Computed values

* AgAl<sub>3</sub>As<sub>2</sub>Te<sub>2</sub> (P-4m2, #115): GGA-PBEsol cell volume (Z = 1) 209.6 Å³
* platinum(II) sulfide (P4<sub>2</sub>/m, #84): r²SCAN cell volume 275.4 Å³, number of formula units Z 8
* HfTiSe<sub>3</sub> (P2<sub>1</sub>/m, #11): GGA-PBEsol cell volume (Z = 2) 205.8 Å³, volume per atom 20.58 Å³
* gold (Fm-3m, #225): LDA cell volume (4 atoms) 66.14 Å³, volume per atom 16.54 Å³
* Y<sub>3</sub>IrPd<sub>3</sub> (R-3, #148): r²SCAN cell volume (hexagonal axes, 42 atoms) 858.1 Å³
* Si3GeO8 (C2): r²SCAN cell volume 344.7 Å³, number of atoms in the cell 24
* Ba4Pd4In (P42/n): r²SCAN cell volume 560.0 Å³, number of atoms in the cell 18, volume per atom 31.11 Å³
* VPt<sub>4</sub>Si<sub>5</sub> (P3m1, #156): GGA-PBEsol cell volume 159.4 Å³, number of atoms in the cell 10
* Zr3VAu2 (Cm): PET-MAD-S 1.6 (machine-learned potential) (remark: doubtful: it relaxed to a cell whose proportions differ from the given one's by over 8%) cell volume (12 atoms) 232.3 Å³
* Na4InI5 (Immm): r²SCAN cell volume (20 atoms) 716.0 Å³
* titanium monoboride (Pnma, #62): r²SCAN cell volume 84.72 Å³, number of atoms in the cell 8
* In<sub>3</sub>Ga<sub>2</sub>P<sub>5</sub> (C2, #5): PET-OMat-S+D3(BJ) (machine-learned potential) cell volume 464.7 Å³, number of atoms in the cell 20
* TaNb2CN2 (P3m1): GGA-PBEsol cell volume 65.02 Å³, number of formula units Z 1
* Hg<sub>2</sub>Be<sub>2</sub>SeTe<sub>3</sub> (P3m1, #156): MACE-MPA-0 (machine-learned potential) cell volume 224.4 Å³, number of atoms in the cell 8
* YSi2NbO8 (I-4m2): GGA-PBE cell volume 271.0 Å³, number of atoms in the cell 24, volume per atom 11.29 Å³
* LiScUSe<sub>4</sub> (Imma, #74): r²SCAN+rVV10 cell volume (Z = 4) 736.4 Å³
* carbon diselenide (P4<sub>2</sub>/mnm, #136): LDA cell volume 158.2 Å³, number of formula units Z 2
* HgCu<sub>5</sub> (P-62m, #189): r²SCAN cell volume (Z = 1) 78.13 Å³
* HgGaAlSe<sub>4</sub> (I-4, #82): GGA-PBEsol cell volume (Z = 2) 354.5 Å³, volume per atom 25.32 Å³
* ScInGaCrO<sub>6</sub> (R3, #146): HSE cell volume (hexagonal axes, 30 atoms) 325.8 Å³
* BaSrMg<sub>5</sub>Au<sub>5</sub> (Pmmm, #47): r²SCAN cell volume (Z = 1) 276.4 Å³, volume per atom 23.03 Å³
* Rb2AgPdI5 (P4/mmm): r²SCAN+rVV10 cell volume 357.2 Å³, number of formula units Z 1
* Y<sub>3</sub>SiSe<sub>2</sub> (I4/mmm, #139): GGA-PBEsol cell volume (Z = 2) 281.4 Å³
* InAlGa2AsSb3 (Pm): r²SCAN+D3(BJ) cell volume 227.9 Å³, number of atoms in the cell 8